Simulation summary

1. MnP-type palladium monosilicide: PET-OMat-S (machine-learned potential) cell volume 120.4 Å³, number of formula units Z 4
2. B1 lead selenide: HSE12 cell volume (Z = 4) 234.6 Å³
3. tetragonal CoGa2IrY (P4/nmm, No. 129): PBE cell volume (10 atoms) 173.4 Å³
4. cubic BeTaTc2 (Fm-3m, No. 225): r2SCAN cell volume 222.4 Å³, number of atoms in the cell 16, volume per atom 13.90 Å³
5. monoclinic C6Ga2Mg4Mo6Ta3 (C2/m, No. 12): r2SCAN cell volume (Z = 2) 591.4 Å³
6. monoclinic Ge3Si (P21/m, No. 11): r2SCAN cell volume 176.2 Å³, number of formula units Z 2
7. monoclinic BaP4 (P21/c, No. 14): PBEsol cell volume (10 atoms) 269.7 Å³
8. trigonal Hf5Se9Te (P3m1, No. 156): rev-vdW-DF2 cell volume (15 atoms) 379.3 Å³
9. tetragonal Br4CoCu (P-42c, No. 112): r²SCAN+rVV10 cell volume 330.8 Å³, number of formula units Z 2
10. CaAl2O4 (P21/m): optB86b-vdW cell volume 146.3 Å³, number of formula units Z 2
11. rhombohedral S2Se3Te2Zn7 (R3m, No. 160): HSE06 cell volume (hexagonal axes, Z = 3) 1001 Å³
12. orthorhombic OV2Zr (Cmmm, No. 65): PET-OMat-S (machine-learned potential) cell volume (Z = 2) 120.1 Å³
13. monoclinic O4RuY (P2/c, No. 13): r2SCAN cell volume (Z = 2) 144.4 Å³
14. monoclinic AlGa2Li3O6 (Cm, No. 8): HSE06 cell volume 253.5 Å³, number of atoms in the cell 24
15. orthorhombic Mn2Pt3Sn3Ti (Imm2, No. 44): r²SCAN+rVV10 cell volume (18 atoms) 354.2 Å³
16. tetragonal IrRuSn6 (P4/n, No. 85): PBEsol cell volume (64 atoms) 1410 Å³
17. MgPd2F8 (C2/m): r2SCAN cell volume 271.0 Å³, number of atoms in the cell 22
18. orthorhombic O16SnTi3Zr4 (Pmm2, No. 25): r2SCAN cell volume 285.3 Å³, number of atoms in the cell 24
19. tetragonal AlAs5In4 (I-4, No. 82): r2SCAN cell volume 544.3 Å³, number of formula units Z 2, volume per atom 27.21 Å³
20. monoclinic BaS6Sc2Sr (Cm, No. 8): PBEsol cell volume 491.4 Å³, number of atoms in the cell 20
21. hexagonal cesium iodide (P63/mmc, No. 194): PBEsol cell volume (4 atoms) 223.1 Å³, volume per atom 55.79 Å³
22. monoclinic Ge2MgO6Zn (C2/c, No. 15): MACE-MPA-0 (machine-learned potential) cell volume 482.6 Å³, number of formula units Z 4
23. rhombohedral In8Pt6Si (R-3, No. 148): PBEsol cell volume (hexagonal axes, 45 atoms) 865.4 Å³
24. alpha-calcium fluoride: PET-MAD-S 1.6 (machine-learned potential) cell volume (12 atoms) 162.0 Å³